1. orthorhombic MgGeN2: r2SCAN+rVV10 atomic volume 11.7 Å^3/atom